Computed values

Crystal, Space group, Case, Theory, Electron lifetime at 2 eV (G0W0 on PBEsol) [fs], Electron inelastic mean free path at 2 eV (G0W0 on top of PBEsol) [nm], G0W0/PBEsol hot-hole lifetime at 2 eV [fs], Inelastic mean free path λ_h for holes at 2 eV from one-shot GW with a PBEsol starting point [nm], Electron inelastic mean free path at 5 eV (G0W0 on top of PBEsol) [nm]
HfTaC₂, R3̄m, start: PBEsol, G0W0 from PBEsol, 10.5, 8.1, 15.3, 11.2, 1.9